Simulation summary

At the r2SCAN+rVV10 level, WC(11-20) [P-6m2] covered by SiO$_{2}$(101) [P4$_{1}$2$_{1}$2] (remark: this method missed its lab check) shows a film ε$_{∞}$,zz (z along the surface normal) of 2.25.